First-principles data

Calculations on Ag2Mo2O5(SeO3)2 in C2/c with r2SCAN yield an elastic constant (C44) of 8.2 GPa, an elastic constant (C55) of 20.3 GPa, an elastic constant (C66) of 31.5 GPa, an elastic constant (C15) of -12.2 GPa, an elastic constant (C25) of -12.8 GPa and an elastic constant (C35) of -4.9 GPa.
With r2SCAN, we obtain for NaGaGe2O6 in C2/c an elastic constant (C11) of 198 GPa, an elastic constant (C12) of 62.0 GPa, an elastic constant (C13) of 61.9 GPa, an elastic constant (C22) of 173 GPa, an elastic constant (C23) of 67.0 GPa and an elastic constant (C33) of 206 GPa.
Calculations on monoclinic Sc2OSe2 in No. 12 with r2SCAN yield an elastic constant (C44) of 29.4 GPa, an elastic constant (C55) of 29.9 GPa, an elastic constant (C66) of 37.9 GPa, an elastic constant (C15) of 1.2 GPa, an elastic constant (C25) of -6.5 GPa and an elastic constant (C35) of 9.9 GPa.
Calculations on orthorhombic Mg2AsN3 in No. 36 with r2SCAN yield an elastic constant (C11) of 266 GPa, an elastic constant (C12) of 101 GPa, an elastic constant (C13) of 95.0 GPa, an elastic constant (C22) of 249 GPa, an elastic constant (C23) of 95.2 GPa and an elastic constant (C33) of 190 GPa.
With r2SCAN+U, we obtain for rhombohedral BaNiF6 (barium nickel fluoride) in No. 166 an elastic constant (C11) of 94.4 GPa, an elastic constant (C12) of 35.7 GPa, an elastic constant (C13) of 28.4 GPa, an elastic constant (C33) of 92.1 GPa, an elastic constant (C44) of 13.1 GPa and an elastic constant (C14) of -5.8 GPa.
With r2SCAN, we obtain for trigonal HfV3Ga2N2 (hafnium vanadium gallium nitride) in No. 156 an elastic constant (C11) of 287 GPa, an elastic constant (C12) of 68.2 GPa, an elastic constant (C13) of 111 GPa, an elastic constant (C33) of 259 GPa, an elastic constant (C44) of 129 GPa and an elastic constant (C14) of -2.0 GPa.
With r2SCAN, we obtain for monoclinic Ca-Au-In compound Ca3Au4In2 in No. 12 an elastic constant (C46) of -4.5 GPa.
With r2SCAN, we obtain for rhombohedral Ba-Mg-Ag-Ga compound Ba2MgAg6Ga in No. 166 an elastic constant (C11) of 79.5 GPa, an elastic constant (C12) of 35.8 GPa, an elastic constant (C13) of 35.5 GPa, an elastic constant (C33) of 57.8 GPa, an elastic constant (C44) of 10.5 GPa and an elastic constant (C14) of -6.4 GPa.
Calculations on hexagonal ordered W0.5Mo0.5Te1.5Se0.5 in No. 187 with r2SCAN+rVV10 and r2SCAN yield an elastic constant (C11) of 149 GPa, an elastic constant (C12) of 32.4 GPa, an elastic constant (C13) of 11.3 GPa, an elastic constant (C33) of 45.1 GPa and an elastic constant (C44) of 17.6 GPa.
With r2SCAN, we obtain for monoclinic NiPt3Ge4 (nickel platinum germanide) in No. 6 an elastic constant (C11) of 235 GPa, an elastic constant (C12) of 134 GPa, an elastic constant (C13) of 125 GPa, an elastic constant (C22) of 220 GPa, an elastic constant (C23) of 113 GPa and an elastic constant (C33) of 212 GPa.
Calculations on tetragonal La-Cu-Zn compound La3Cu2Zn in No. 123 with r2SCAN yield an elastic constant (C11) of 79.7 GPa, an elastic constant (C12) of 41.0 GPa, an elastic constant (C13) of 42.1 GPa, an elastic constant (C33) of 77.1 GPa, an elastic constant (C44) of 24.4 GPa and an elastic constant (C66) of 27.9 GPa.
With r2SCAN, we obtain for cubic Pd-Pt-Zn-Al compound PdPtZnAl in No. 216 an elastic constant (C11) of 188 GPa, an elastic constant (C12) of 182 GPa and an elastic constant (C44) of 88.1 GPa.
Calculations on monoclinic BiAsN in No. 12 with r2SCAN+rVV10 (remark: elastically unstable) yield an elastic constant (C44) of -1.2 GPa, an elastic constant (C55) of 2.1 GPa, an elastic constant (C66) of 21.7 GPa, an elastic constant (C15) of -2.7 GPa, an elastic constant (C25) of -2.3 GPa and an elastic constant (C35) of 0.4 GPa.
Calculations on monoclinic Ti3Pd4P4 (titanium palladium phosphide) in No. 6 with r2SCAN yield an elastic constant (C46) of -2.7 GPa.
Calculations on orthorhombic Ca-Cu-Al compound CaCu2Al3 in No. 63 with r2SCAN yield an elastic constant (C11) of 95.0 GPa, an elastic constant (C12) of 61.2 GPa, an elastic constant (C13) of 37.8 GPa, an elastic constant (C22) of 139 GPa, an elastic constant (C23) of 57.2 GPa and an elastic constant (C33) of 188 GPa.
With r2SCAN, we obtain for IrNb3S6 in P6322 an elastic constant (C11) of 226 GPa, an elastic constant (C12) of 70.6 GPa, an elastic constant (C13) of 62.1 GPa, an elastic constant (C33) of 200 GPa and an elastic constant (C44) of 87.3 GPa.
With r2SCAN, we obtain for tetragonal ordered Ba0.8Sr0.2F2 in No. 87 an elastic constant (C16) of -0.1 GPa.
With r2SCAN+U, we obtain for tetragonal Ca4ZnCoSi4O14 in No. 81 an elastic constant (C11) of 153 GPa, an elastic constant (C12) of 94.3 GPa, an elastic constant (C13) of 57.1 GPa, an elastic constant (C33) of 163 GPa, an elastic constant (C44) of 25.2 GPa and an elastic constant (C66) of 58.2 GPa.
Calculations on orthorhombic Sc-Mn-Fe compound ScMnFe in No. 74 with r2SCAN yield an elastic constant (C44) of 59.3 GPa, an elastic constant (C55) of 54.0 GPa and an elastic constant (C66) of 33.7 GPa.
With r2SCAN, we obtain for rhombohedral Ni-Zn-Al compound Ni6ZnAl8 in No. 148 an elastic constant (C15) of -6.2 GPa.
Calculations on hexagonal ordered Sr0.5Ca0.5P in No. 189 with r2SCAN+rVV10 and r2SCAN yield an elastic constant (C11) of 95.0 GPa, an elastic constant (C12) of 35.2 GPa, an elastic constant (C13) of 30.3 GPa, an elastic constant (C33) of 104 GPa and an elastic constant (C44) of 36.7 GPa.
Calculations on orthorhombic Mg-Pd-Bi compound Mg2PdBi2 in No. 72 with r2SCAN yield an elastic constant (C11) of 84.8 GPa, an elastic constant (C12) of 42.7 GPa, an elastic constant (C13) of 41.7 GPa, an elastic constant (C22) of 76.1 GPa, an elastic constant (C23) of 29.8 GPa and an elastic constant (C33) of 70.4 GPa.
Calculations on cubic Sc-Rh-In compound Sc4RhIn12 in No. 229 with r2SCAN yield an elastic constant (C11) of 122 GPa, an elastic constant (C12) of 48.0 GPa and an elastic constant (C44) of 28.1 GPa.
With r2SCAN, we obtain for hexagonal Ti4AuGeC2 in No. 187 an elastic constant (C11) of 296 GPa, an elastic constant (C12) of 112 GPa, an elastic constant (C13) of 97.0 GPa, an elastic constant (C33) of 320 GPa and an elastic constant (C44) of 72.7 GPa.